DFT results

Crystal, Space group, Theory, Random phase approximation (RPA) bulk modulus B [GPa], observed
Ni9TaSb2, #123, the RPA on the bulk modulus (on r²SCAN's orbitals), 186, -
B2 NiTi, #221, the RPA on the bulk modulus (on r²SCAN's orbitals), 160, bulk modulus = 140 GPa (B2)